Computed values

* Ta10AgAu (space group C2/m): DFT (r2SCAN) conventional cell volume (24 atoms) 427.1 Å³
* Ca4Zr3O10 (space group I4/mmm): DFT (r2SCAN) conventional cell volume 479.8 Å³, number of formula units Z 2
* tetragonal BiOCl (space group P4/nmm): DFT (PBEsol) unit cell volume (Z = 2) 110.9 Å³
* LaBi3O8 (space group Cm): DFT (PBEsol) unit cell volume (24 atoms) 356.6 Å³